Simulation summary

Crystal & Space group & Functional & Electronic permittivity by r2SCAN \\
\hline
kyawthuite (BiSbO4) & C2/c & r2SCAN & 5.00 \\
Zr(TeO$_3$)$_2$ & Pa$\bar{3}$ & r2SCAN & 3.53 \\